Computed values

| Crystal | Space group | Theory | Result |
|---|---|---|---|
| Hf₄Zr₂C₃O₂ | C2 | DFT (r2SCAN) | volume of the unit cell 294.4 Å³; number of atoms in the cell 22 |
| Tl₂SnS₃ | P2₁/m | r2SCAN+rVV10 | volume of the unit cell (Z = 2) 304.4 Å³; volume per atom 25.37 Å³ |
| AlPSe₄ | I4̄ | DFT (LDA) | volume of the unit cell (12 atoms) 290.0 Å³ |
| Zr₆CoAlSb | P6̄ | MACE-MPA-0 (machine-learned potential) | volume of the unit cell 185.7 Å³; number of formula units Z 1 |
| Rb₃SO₄F | P4̄3m | DFT-PBEsol | volume of the unit cell (9 atoms) 176.6 Å³; volume per atom 19.62 Å³ |
| LaAlBr₆ | Fm3̄m | DFT-PBEsol | volume of the unit cell (32 atoms) 1240 Å³ |
| SnOHCl | Pmm2 | MS2 | volume of the unit cell (Z = 1) 68.32 Å³ |
| rhombohedral nickel subsulfide | - | PET-OMat-S (machine-learned potential) | volume of the unit cell (hexagonal axes, 15 atoms) 200.3 Å³ |